DFT results

HSE06 hybrid DFT run on K2NpTaO6 (Fm-3m) finished: calculated electronic band gap = 2.67 eV
r2SCAN+rVV10 run on C5H9Cl5MoNO2 (P21, #4) finished: second-order elastic constant C46 = 1.3 GPa
r2SCAN meta-GGA run on Cu2USr2S5 (C2/m, #12) finished: magnetic moment = 0.20 Bohr magnetons per atom
r2SCAN meta-GGA run on BiCaCsF6 (Imma, #74) finished: ΔE_hull = 95 meV atom⁻¹, cohesive energy = 4.31 eV atom⁻¹, volumetric mass density = 3.97 g cm⁻³, energy of formation including the spin-orbit interaction = -3.099 eV atom⁻¹
r2SCAN+rVV10 run on I41/amd CaCrO4(110) on Pnma SrCaSi(100) finished: work of separation = 2.03 J/m^2, minimum atom–atom distance between film and substrate = 2.17 Å, interface dipole = 3.45 eV
r2SCAN+rVV10 run on In2ZnPbBr6 (R-3, #148) finished: ΔE_hull = 78 meV atom⁻¹, cohesive energy = 2.74 eV atom⁻¹, volumetric mass density = 5.11 g cm⁻³, energy of formation including the spin-orbit interaction = -0.809 eV atom⁻¹
r2SCAN meta-GGA run on HfPbO4 (P2/c, #13) finished: volumetric mass density = 9.57 g cm⁻³, signed distance to the hull of all other phases (positive above) = 27 meV atom⁻¹, cohesive energy = 5.78 eV atom⁻¹
HSE06+D3 run on NbSeO4 (Pnma) finished: calculated electronic band gap = 3.34 eV
r2SCAN meta-GGA run on In2Pt4La3Ge2 (P-3m1, #164) finished: number of electrons in occupied 5d states per La atom = 2.0, centroid of the occupied La 5d PDOS (EF = 0) = -2.67 eV, number of electrons in occupied 4f states per La atom = 0.2, centroid of the occupied La 4f PDOS (EF = 0) = -1.95 eV, number of electrons in occupied 5d states per Pt atom = 9.0, centroid of the occupied Pt 5d PDOS (EF = 0) = -3.21 eV
r2SCAN meta-GGA run on AgCaSr2 (Pnma, #62) finished: modulus of the calcium nuclear quadrupole coupling e²Qq/h = 1.72 MHz, highest-frequency Ca NQR line = 0.367 MHz, electric field gradient Vzz at Ag = -3.72 ×10²¹ V/m², silver electric field gradient (EFG) asymmetry parameter = 0.92
r2SCAN meta-GGA run on CuGaSiSe4 (I-4) finished: rms vibrational amplitude of copper along a single axis at T = 298 K = 0.126 Å, rms vibrational amplitude of gallium along a single axis at T = 298 K = 0.099 Å, rms vibrational amplitude of silicon along a single axis at T = 298 K = 0.094 Å, rms vibrational amplitude of selenium along a single axis at T = 298 K = 0.100 Å
r2SCAN shifted to the HSE06 gap with spin–orbit coupling run on PaOTeBr (R3m) finished: calculated offset of the absorption onset above the band gap = 0.03 eV, direct absorption onset at α = 10 μm⁻¹ = 1.07 eV, absorption coefficient at 589 nm from direct transitions = 26 per μm, ideal PCE at 0.5 μm absorber thickness (direct transitions only) = 23.2 %
r2SCAN+rVV10 run on VO2F (Pnma, #62), at 300 K finished: median speed of the phonons responsible for heat conduction along the easiest heat-flow direction = 3.0 km s⁻¹, median relaxation time of heat-carrying phonons along the highest-κ direction = 3.1 ps
HSE06 hybrid DFT run on MgNa2GeCl6 (R3, #146) finished: calculated electronic band gap = 4.69 eV
r2SCAN meta-GGA run on Pd2B (Pnnm), (110) surface, ending in Pd over Pd and 2 B finished: mean tensile surface stress (τ11 + τ22)/2 = 1.6 N/m
r2SCAN with spin–orbit coupling run on ordered Sr0.8Ca0.2O (I4/m, #87), hole transport finished: Seebeck coefficient at 300 K and a carrier concentration of 1e+18 cm⁻³ = 702 μV/K, Seebeck coefficient at 300 K and a carrier concentration of 1e+19 cm⁻³ = 505 μV/K, Seebeck coefficient at 300 K and a carrier concentration of 1e+20 cm⁻³ = 316 μV/K, Seebeck coefficient at 300 K and a carrier concentration of 1e+21 cm⁻³ = 166 μV/K